Simulation summary

Y<sub>2</sub>Co<sub>3</sub>Al (#166)
functional: vdW-DF3-opt1
conventional cell volume (hexagonal axes): 277.2 Å³
number of atoms in the cell: 18

Sc<sub>3</sub>GaO<sub>4</sub> (#143)
functional: r²SCAN
unit cell volume: 341.3 Å³
number of formula units Z: 3
volume per atom: 14.22 Å³

InGaAl2P2Sb2 (Cm)
functional: r²SCAN
unit cell volume: 413.1 Å³
number of atoms in the cell: 16
volume per atom: 25.82 Å³

Mg3ZnInAsSe4 (R3m)
functional: r²SCAN
cell volume (hexagonal axes): 783.6 Å³
number of atoms in the cell: 30

PtCuAl (Fmmm)
functional: PBE
conventional cell volume: 386.0 Å³
number of formula units Z: 8
volume per atom: 16.09 Å³

IrAg3 (Pm-3m)
functional: r²SCAN
conventional cell volume: 65.28 Å³
number of atoms in the cell: 4

Rb<sub>2</sub>InBr<sub>5</sub> (#123)
functional: SOGGA11
cell volume V (Z = 1): 390.1 Å³

K<sub>2</sub>Tl<sub>3</sub>PuO<sub>6</sub> (#12)
functional: r²SCAN+U
cell volume V: 455.3 Å³
number of atoms in the cell: 24